Calculated properties

Task: estimate the r2SCAN+rVV10 with HSE06 band edges result for O on N's site in C2H9BKN in P21/c.
Answer: zero-phonon line (ZPL) for electron capture at q = +1 3.13 eV, Franck-Condon shift d_FC for capture of an electron by a center of charge +1 0.91 eV, avg. phonon energy (e⁻ capture at q = +1) 131 meV, classical electron capture barrier ΔE_b (initial charge +1) 1.35 eV, vertical emission energy for radiative electron capture by the +1 state 2.22 eV and emission linewidth at room temperature for electron capture by the +1 charge state 0.82 eV

Task: estimate the r2SCAN meta-GGA result for orthorhombic Ni4MoP in Cmcm, #63.
Answer: enthalpy of formation -0.24 eV atom⁻¹

Q: What does r2SCAN+rVV10 with HSE06 band edges give for Fe incorporated on the Mg sublattice (Fe_{Mg}) in trigonal Bi2Mg2Ba in P-3m1, #164 (in the growth limit that most favours this defect)?
A: The defect formation enthalpy with the Fermi energy at midgap is 1.56 eV.

Task: estimate the r2SCAN meta-GGA result for orthorhombic InZn2TiHf in Amm2, #38.
Answer: V_zz at the Hf nucleus -22.3 ×10²¹ V/m², EFG asymmetry parameter η at the Hf site 0.29, Hf quadrupolar coupling constant C_Q (absolute value) 1814 MHz, highest-frequency Hf NQR line 385 MHz, V_zz at the Ti nucleus -3.98 ×10²¹ V/m² and EFG asymmetry parameter η at the Ti site 0.57

Task: estimate the HSE06 hybrid DFT result for ScIn(PO4)2 in I-4m2.
Answer: high-frequency dielectric constant ε_∞ 3.25, refraction index 1.80, birefringence 0.096, sub-bandgap reflectance 0.082 and electronic polarisability 13.2 Å³ per formula unit

Q: What does DFT (PBEsol) give for orthorhombic Ga3In2BP6 in Pmm2, #25?
A: The softest optical mode frequency at q = 0 (negative if unstable) is 48.44 cm^-1, the mean κ_lat (T = 300 K) is 14.20 W m-1 K-1 and the Tr(κ_L)/3 at room temperature with zero isotopic mass variance is 14.50 W m-1 K-1.

Q: What does r2SCAN+rVV10 give for monoclinic Y2ErRb3Se6 in C2/m, #12?
A: The Er–Se nearest-neighbor distance is 2.86 angstrom, the Y–Se nearest-neighbor distance is 2.88 angstrom and the Rb–Se nearest-neighbor distance is 3.39 angstrom.

Q: What does r2SCAN meta-GGA give for half-Heusler FeTaSb in F-43m, #216?
A: The average volume per atom is 17.2 Å3/atom.

Task: estimate the r2SCAN meta-GGA result for hexagonal MoRh2Ba3O9 in P63/mmc, #194.
Answer: high-frequency dielectric constant ε_∞ 7.45, ionic dielectric constant 14.4, refraction index 2.73, birefringence 0.197, sub-bandgap reflectance 0.215 and electronic polarisability 33.0 Å³ per formula unit

Q: What does r2SCAN meta-GGA give for orthorhombic AlAu2La6 in Immm, #71?
A: The La 5d PDOS at E_F (states/eV/La atom) is 1.22, the La 4f PDOS at E_F (states/eV/La atom) is 0.14, the Au 5d PDOS at E_F (states/eV/Au atom) is 0.074 and the Al 3p PDOS at E_F (states/eV/Al atom) is 0.43.

Task: estimate the r2SCAN meta-GGA result for KLuMnS3 in Cmcm.
Answer: valence-band separation E_v1 − E_v2 within the VBM spin channel 0.00 eV

Task: estimate the r2SCAN meta-GGA result for monoclinic V2NiGe2 in C2/m, #12 (lattice fixed to that of NiTi2Ge2) (remark: doubtful: the average over energy may be far from the value at the Fermi level itself, and can even change the other way).
Answer: DOS within ~0.2 eV of E_F 0.660 states/eV per atom